{"compound": "CdMg₂O₄Pb", "space_group": "Pmm2", "method": "MS0", "optical absorption threshold at 10 per micron [eV]": 2.621, "589 nm reflectivity [%]": 16.79, "n at 589 nm": 2.389, "extinction coefficient at 589 nm": 0.017, "n at 193 nm": 1.776, "extinction coefficient at 193 nm": 1.106}
{"compound": "Hf₂Se₈SiZr", "space_group": "P-42m", "method": "HSE12s", "optical absorption threshold at 10 per micron [eV]": 1.341, "589 nm reflectivity [%]": 36.19, "n at 589 nm": 3.930, "extinction coefficient at 589 nm": 0.575, "n at 193 nm": 1.671, "extinction coefficient at 193 nm": 2.217}
{"compound": "B₂CS", "space_group": "I-42d", "method": "HSE", "optical absorption threshold at 10 per micron [eV]": 5.098, "589 nm reflectivity [%]": 20.45, "n at 589 nm": 2.651, "extinction coefficient at 589 nm": 0.000, "n at 193 nm": 3.643, "extinction coefficient at 193 nm": 0.504}
{"compound": "wolframite indium niobate", "method": "r²SCAN", "optical absorption threshold at 10 per micron [eV]": 4.200, "589 nm reflectivity [%]": 15.63, "n at 589 nm": 2.308, "extinction coefficient at 589 nm": 0.000, "n at 193 nm": 1.944, "extinction coefficient at 193 nm": 1.287}